At the r2SCAN+rVV10 level, BaMg4Te5 [P213] shows a unit-cell volume (Z = 4) of 1393 Å³.
At the CHGNet 0.3.0 (machine-learned potential) level, Co4CuAl5 [R-3m] shows a cell volume (hexagonal axes) of 356.1 Å³, a number of atoms in the cell of 30 and a volume per atom of 11.87 Å³.
According to LDA, LaCe2Ir9 [R3m] has a conventional cell volume (hexagonal axes) of 630.3 Å³ and a number of formula units Z of 3.
At the vdW-DF-cx level, InAlO3 [I4/mcm] shows a unit cell volume of 201.9 Å³, a number of formula units Z of 4 and a volume per atom of 10.09 Å³.
According to r2SCAN, GaAl3SbAs3 [Amm2] has a unit cell volume of 391.7 Å³ and a number of atoms in the cell of 16.
At the PBEsol level, Ba6Se3Te2S [C2/m] shows a volume of the conventional unit cell (Z = 2) of 882.2 Å³.
According to LDA, MgRuIn [Pmmm] has a conventional cell volume (3 atoms) of 58.38 Å³.
According to PET-OMat-S (machine-learned potential), WAu6Sn [P4/mmm] has a volume of the conventional unit cell of 148.3 Å³ and a number of atoms in the cell of 8.